CuAl₀.₅In₀.₅S₂ (I-42d), disordered solid solution; DFT-r2SCAN; mixing energy 9.8 meV per atom; symmetric Margules parameter W 0.156 eV per shared site; ρ_calc 4.17 g/cc; excess volume relative to Vegard's law 0.0 %
Pb₂Zn₃S₂Se₃ (Imm2), in the unit cell of Cd₂Zn₃S₂Se₃; DFT-r2SCAN; calculated lowest direct bandgap 1.098 eV
CuAl₅ (P4/mmm), (101) surface, 5.4-Å-thick slab; HISS; work function φ 4.25 eV
La2SiO5 (C2/c), Si 2p core level, reference: silicon, in space group 227; DFT-r2SCAN; binding energy below the valence band edge 98.81 eV; core-level shift (CLS) 0.02 eV; initial-state contribution to the binding energy shift -1.96 eV; relaxation contribution to the binding energy shift 1.99 eV
NpCuAs₂ (P4/nmm); DFT-r2SCAN; PDOS(E_F) of neptunium 6d orbitals per eV per atom of Np 0.16; PDOS(E_F) of neptunium 5f orbitals per eV per atom of Np 0.68; PDOS(E_F) of copper 3d orbitals per eV per atom of Cu 0.049; PDOS(E_F) of arsenic 4s orbitals per eV per atom of As 0.017; PDOS(E_F) of arsenic 4p orbitals per eV per atom of As 0.19
β-Ga₂O₃ (C2/m), N–Zr defect pair (N_O–Zr_Ga); PBE0 (remark: N_O–Zr_Ga(+5) may not be converged; the host may rearrange around N_O–Zr_Ga(+5)); trap level E_t − E_v (5+/2+) 0.85 eV
Si₂CN₄ (Aea2), under +0.75% shear between [001] and [100]; DFT-r2SCAN; total (electronic + ionic) dielectric constant 6.3
ordered In₀.₂₅Ga₀.₇₅Te (P6₃mc); r2SCAN+rVV10 shifted to the HSE06 gap; refractive index n (λ → ∞) 2.99; ε_inf 8.95; refractive index at 589 nm 3.40; zero-frequency electronic birefringence Δn(0) 0.040; birefringence at 589 nm 0.083; photon energy at which the direct absorption coefficient reaches 1 μm⁻¹ 1.65 eV
film of Pnma GeSe(001) on I-42d MgSiAs₂(100); r2SCAN+rVV10; ideal work of separation 0.797 J m⁻²; shortest nearest-neighbour distance across the interface 2.36 Å; interface dipole potential -0.710 eV
In₂MoO₆ (P4₂/mnm); r2SCANh; V/N 12.2 Å³/atom
PuOBr (P4/nmm); r2SCAN+rVV10; energy above the convex hull 0.0 meV per atom; E_coh per atom 5.61 eV atom⁻¹; ρ_calc 9.41 g/cc; heat of formation with spin-orbit effects included -2.901 eV atom⁻¹ [experiment: density = 9.07 g/cm³ (tetragonal, PbFCl type), formation enthalpy = -212.4 kcal/mol (298 K)]
Ag₆Zn₆Ga (P6/mmm); DFT-r2SCAN; 4p orbital population per Ga atom (occupied states) 2.6; occupied Ga 4p band center relative to the Fermi level -3.09 eV